DFT results

Ba6TlI5 (C2/m); r2SCAN+rVV10; cell volume V: 1040 Å³; number of formula units Z: 2
GaHCl2 (C2/c); r2SCAN+D4; conventional cell volume (32 atoms): 713.0 Å³; volume per atom: 22.28 Å³